Simulation summary

| Compound | Space group | Theory | Formation energy relative to the convex hull [meV atom⁻¹] | Cohesion energy [eV per atom] | Calculated density [g/cm³] |
|---|---|---|---|---|---|
| C15H15NO4S | P-1 | r2SCAN+rVV10 | 204 | 4.96 | 1.49 |
| K2ScCl5 | Pnma | r2SCAN+rVV10 | 11 | 4.02 | 2.32 |